Task: estimate the DFT (PBEsol) result for rhombohedral CaMgGe2O6 (space group R-3, #148).
Answer: cell volume V (hexagonal axes, 30 atoms) 368.4 Å³ and volume per atom 12.28 Å³

Q: What does r2SCAN meta-GGA give for triclinic Sc2Mn17 (space group P1, #1)?
A: The volume of the unit cell (Z = 1) is 296.4 Å³.

Task: estimate the GFN1-xTB (tight binding) result for B4N3P (space group Amm2).
Answer: cell volume (32 atoms) 324.7 Å³

Task: estimate the r2SCAN meta-GGA result for Ti(SeO3)2 (space group P21/c).
Answer: cell volume V 289.3 Å³ and number of atoms in the cell 18

Task: estimate the r2SCAN meta-GGA result for Ti6TaRu5 (space group Immm).
Answer: unit-cell volume 355.9 Å³ and number of formula units Z 2

Task: estimate the PBEsol+U result for rhombohedral SrNi3 (space group R-3m, #166).
Answer: unit cell volume (hexagonal axes) 211.1 Å³, number of formula units Z 3 and volume per atom 17.59 Å³

Task: estimate the r2SCAN meta-GGA result for tetragonal Sc2CoAg (space group P4/mmm, #123).
Answer: conventional cell volume 71.15 Å³ and number of formula units Z 1

Task: estimate the r2SCAN+rVV10 result for orthorhombic Rb2LiTlTe2 (space group Ibam, #72).
Answer: cell volume 875.8 Å³ and number of atoms in the cell 24

Q: What does r2SCAN+D3(BJ)-ATM give for ScIn2AlN4 (space group Pmm2)?
A: The unit cell volume is 89.77 Å³, the number of formula units Z is 1 and the volume per atom is 11.22 Å³.

Task: estimate the r2SCAN meta-GGA result for hexagonal Zr3Ti3Ge2As (space group P-62m, #189).
Answer: volume of the conventional unit cell (9 atoms) 161.5 Å³

Q: What does DFT (PBEsol) give for tetragonal LaBiAl2O6 (space group P4/nbm, #125)?
A: The unit-cell volume (Z = 2) is 214.6 Å³.

Q: What does r2SCAN meta-GGA give for trigonal LiSrYF6 (space group P3, #143)?
A: The volume of the conventional unit cell (Z = 1) is 110.6 Å³ and the volume per atom is 12.29 Å³.

Q: What does DFT-LDA give for rhombohedral Ge2BiSbSe6 (space group R3, #146)?
A: The conventional cell volume (hexagonal axes) is 761.8 Å³ and the number of formula units Z is 3.

Q: What does DFT (PBEsol) give for trigonal CsNiIrCl6 (space group P312, #149)?
A: The cell volume is 251.9 Å³, the number of formula units Z is 1 and the volume per atom is 27.99 Å³.

Q: What does r2SCAN meta-GGA give for monoclinic Cr2P3 (space group C2/m, #12)?
A: The conventional cell volume (20 atoms) is 291.6 Å³.

Q: What does MS-PBEl give for tetragonal Zr5Ga (space group P4/mmm, #123)?
A: The unit cell volume (Z = 1) is 131.0 Å³ and the volume per atom is 21.83 Å³.

Q: What does r2SCAN meta-GGA give for trigonal ordered Sc0.5In0.25Ga0.25N (space group P3m1, #156)?
A: The volume of the conventional unit cell (8 atoms) is 111.9 Å³.

Task: estimate the PET-OMAD-S (machine-learned potential) result for InCu3O2 (space group R-3m).
Answer: unit-cell volume (hexagonal axes) 275.1 Å³ and number of atoms in the cell 18

Task: estimate the AM05 result for rhombohedral Li2HfMoO6 (space group R3, #146).
Answer: volume of the conventional unit cell (hexagonal axes, 30 atoms) 338.8 Å³

Q: What does r2SCAN+rVV10 give for orthorhombic Pd6AgAl2 (space group Fmmm, #69)?
A: The conventional cell volume is 526.3 Å³ and the number of atoms in the cell is 36.

Q: What does DFT (PBE) give for sodium beta-alumina (NaAl11O17)?
A: The unit cell volume is 630.5 Å³ and the number of atoms in the cell is 58.

Q: What does DFT (PBE) give for Y4P2S3 (space group P-6m2)?
A: The volume of the conventional unit cell (Z = 1) is 223.1 Å³.

Q: What does r2SCAN+D3(BJ)-ATM give for tetragonal carbon dioxide (space group P42/mnm, #136)?
A: The volume of the unit cell is 54.08 Å³ and the number of formula units Z is 2.

Q: What does r2SCAN+rVV10 give for orthorhombic Cu2ZnSiTe2S2 (space group Fmm2, #42)?
A: The unit cell volume is 696.0 Å³ and the number of atoms in the cell is 32.

Q: What does HSE06 hybrid DFT give for tetragonal TiAg2Au (space group I4/mmm, #139) (remark: doubtful: it relaxed to a cell whose proportions differ from the given one's by over 8%)?
A: The cell volume (Z = 2) is 141.3 Å³.

Task: estimate the DFT (PBEsol) result for tetragonal Zr4CP4 (space group I4/mmm, #139).
Answer: unit cell volume (Z = 2) 424.3 Å³

Q: What does vdW-DF2 give for orthorhombic dipotassium peroxide (space group Cmce, #64)?
A: The unit cell volume (Z = 4) is 319.5 Å³.

Task: estimate the optB88-vdW result for monoclinic TiVGe2Si2 (space group C2, #5).
Answer: unit cell volume (12 atoms) 178.6 Å³ and volume per atom 14.88 Å³

Task: estimate the optPBE-vdW result for Ag3SeO4F (space group P-43m).
Answer: unit cell volume (Z = 1) 139.9 Å³

Task: estimate the r2SCAN meta-GGA result for Li2CuZnF8 (space group Cmmm).
Answer: unit-cell volume 248.4 Å³ and number of formula units Z 2

Q: What does r2SCAN meta-GGA give for tetragonal ZrCuAu (space group I4mm, #107)?
A: The unit cell volume is 102.6 Å³ and the number of atoms in the cell is 6.

Task: estimate the SCAN result for hexagonal LiHfNO (space group P-6m2, #187).
Answer: cell volume 47.18 Å³, number of formula units Z 1 and volume per atom 11.80 Å³